Simulation summary

With r2SCAN+rVV10, we obtain for PtRu₂N₁₀H₃₀Cl₁₀ (C2/m, no. 12) a platinum 5d occupation number per atom of 8.0, a centre of gravity of the occupied Pt 5d states with respect to the top of the valence band of -4.99 eV, a ruthenium 4d occupation number per atom of 6.5, a centre of gravity of the occupied Ru 4d states with respect to the top of the valence band of -1.97 eV, a nitrogen 2p occupation number per atom of 4.3 and a centre of gravity of the occupied N 2p states with respect to the top of the valence band of -6.84 eV.
With DFT-r2SCAN, we obtain for Ga₄Ir₅Mn (P4/mmm, no. 123) a manganese 3d occupation number per atom of 5.5, an E_F-referenced center of mass of the occupied Mn 3d partial DOS of -2.88 eV, an iridium 5d occupation number per atom of 8.1, an E_F-referenced center of mass of the occupied Ir 5d partial DOS of -3.46 eV, a gallium 4s occupation number per atom of 1.0 and an E_F-referenced center of mass of the occupied Ga 4s partial DOS of -8.59 eV.
Calculations on BiLa₂K₃S₆ (C2/m, no. 12) with r2SCAN+rVV10 yield a potassium 3p occupation number per atom of 6.0, a centre of gravity of the occupied K 3p states with respect to the top of the valence band of -12.59 eV, a lanthanum 5d occupation number per atom of 1.7, a lanthanum 4f occupation number per atom of 0.2, a centre of gravity of the occupied La 4f states with respect to the top of the valence band of -0.71 eV and a bismuth 6s occupation number per atom of 2.0.
Calculations on AgSr₂F₈ (Immm, no. 71) with DFT-r2SCAN yield a silver 4d occupation number per atom of 8.9, a centre of gravity of the occupied Ag 4d states with respect to the top of the valence band of -2.89 eV, a fluorine 2p occupation number per atom of 5.6 and a centre of gravity of the occupied F 2p states with respect to the top of the valence band of -1.64 eV.
With DFT-r2SCAN, we obtain for Rh5Te8 (P-3m1) a rhodium 4d occupation number per atom of 8.4, an E_F-referenced center of mass of the occupied Rh 4d partial DOS of -2.76 eV, a tellurium 5s occupation number per atom of 1.8, an E_F-referenced center of mass of the occupied Te 5s partial DOS of -11.78 eV, a tellurium 5p occupation number per atom of 4.0 and an E_F-referenced center of mass of the occupied Te 5p partial DOS of -3.57 eV.
Calculations on Fe₂PSe₃ (Pm, no. 6) with DFT-r2SCAN yield an iron 3d occupation number per atom of 6.9, an E_F-referenced center of mass of the occupied Fe 3d partial DOS of -1.77 eV, a phosphorus 3p occupation number per atom of 3.5, an E_F-referenced center of mass of the occupied P 3p partial DOS of -3.73 eV, a selenium 4p occupation number per atom of 4.3 and an E_F-referenced center of mass of the occupied Se 4p partial DOS of -4.33 eV.
With DFT-r2SCAN, we obtain for Ga₃Cu (Immm, no. 71) a copper 3d occupation number per atom of 9.6, an E_F-referenced center of mass of the occupied Cu 3d partial DOS of -3.98 eV, a gallium 4s occupation number per atom of 1.1, an E_F-referenced center of mass of the occupied Ga 4s partial DOS of -6.31 eV, a gallium 4p occupation number per atom of 2.1 and an E_F-referenced center of mass of the occupied Ga 4p partial DOS of -3.78 eV.
With r2SCAN+rVV10, we obtain for RbGe2SbCl8 (P-1) a rubidium 4p occupation number per atom of 6.0, a centre of gravity of the occupied Rb 4p states with respect to the top of the valence band of -9.62 eV, a germanium 4s occupation number per atom of 1.9, a centre of gravity of the occupied Ge 4s states with respect to the top of the valence band of -5.76 eV, a germanium 4p occupation number per atom of 1.6 and an antimony 5s occupation number per atom of 1.9.